Simulation summary

At the r²SCAN level, MgFeRh (space group P4/nmm) shows a unit cell volume (6 atoms) of 90.12 Å³.
At the PBE+D3(BJ) level, rock-salt InN shows a unit cell volume (Z = 4) of 103.3 Å³.
At the PET-OMat-S (machine-learned potential) level, mawbyite (H2PbFe2As2O10) shows a volume of the conventional unit cell of 410.6 Å³, a number of atoms in the cell of 34 and a volume per atom of 12.08 Å³.
According to GGA-PBEsol, Ta3B4 (space group #71) has a unit-cell volume (Z = 2) of 142.9 Å³ and a volume per atom of 10.21 Å³.
According to TM, Ta2ZnC (space group R-3m) has a unit cell volume (hexagonal axes) of 168.8 Å³ and a number of atoms in the cell of 12.
At the r2SCAN+U level, CrInRbF4 (space group #66) shows a unit cell volume of 574.8 Å³ and a number of formula units Z of 4.
According to r2SCAN+D3(BJ), wurtzite InSb (space group P63mc) has a conventional cell volume (Z = 2) of 138.7 Å³.
According to SevenNet-0 (machine-learned potential), ZrS2 (space group Fd-3m) has a unit cell volume (Z = 16) of 1146 Å³.